crystal & symmetry & method & result \\
\hline
Bi$_{2}$Nb & I4/mcm, #140 & r2SCAN+rVV10 & worst-axis ρ$_{0λ}$ 24.6 ×10⁻¹⁶ Ω m² \\
F$_{8}$RhTl$_{2}$ & C2/m, #12 & r2SCAN meta-GGA & worst-axis ρ$_{0λ}$ 59.0 ×10⁻¹⁶ Ω m² \\
InSe$_{2}$Ta & P-6m2, #187 & r2SCAN meta-GGA & worst-axis ρ$_{0λ}$ 45.1 ×10⁻¹⁶ Ω m² \\
Au$_{4}$RhZn$_{5}$ & P4/mmm, #123 & r2SCAN meta-GGA & worst-axis ρ$_{0λ}$ 14.3 ×10⁻¹⁶ Ω m² \\
Pd$_{3}$Sc$_{3}$Zn$_{2}$ & P6$_{3}$/mcm, #193 & r2SCAN meta-GGA & worst-axis ρ$_{0λ}$ 17.3 ×10⁻¹⁶ Ω m² \\
NiPdRh$_{2}$ & P4/mmm, #123 & r2SCAN meta-GGA & worst-axis ρ$_{0λ}$ 6.71 ×10⁻¹⁶ Ω m²; spin polarization of the current 9 % \\
Mg$_{4}$Zn$_{3}$ & R-3, #148 & r2SCAN meta-GGA & worst-axis ρ$_{0λ}$ 11.5 ×10⁻¹⁶ Ω m² \\
Pt$_{5}$RhV$_{2}$ & Pbam, #55 & r2SCAN meta-GGA & worst-axis ρ$_{0λ}$ 12.7 ×10⁻¹⁶ Ω m²; spin polarization of the current 11 % \\
Fe$_{2}$O$_{4}$Yb & C2/m, #12 & r2SCAN+U & worst-axis ρ$_{0λ}$ 631 ×10⁻¹⁶ Ω m² \\
Nb2VRh & Ama2 & r2SCAN meta-GGA & worst-axis ρ$_{0λ}$ 15.4 ×10⁻¹⁶ Ω m² \\
CaGaMg & Pnma, #62 & r2SCAN meta-GGA & worst-axis ρ$_{0λ}$ 23.1 ×10⁻¹⁶ Ω m² \\
ordered Ta$_{0.8125}$Nb$_{0.1875}$ & Amm2, #38 & r2SCAN meta-GGA & worst-axis ρ$_{0λ}$ 4.80 ×10⁻¹⁶ Ω m² \\